DFT results

Within PBEsol+D3, tetragonal Zn3SSe2 (I-4m2, No. 119) (+2.4% equibiaxial strain in (001)) is found to have an E_strain of 5.452 meV/atom and a mean in-plane stress σ∥ (positive = tensile) of 1.844 GPa.
Within PBEsol+DMFT at 600 K with a fixed double counting, hexagonal Sc3Co3Ge2As (P-62m, No. 189) (double counting: fixed, kelvin: 600) is found to have a proportion of states on the magnetic ions at the poorer edge of the DMFT band gap, defined as 0 if the gap is absent or set by a broad band of 0.00 %.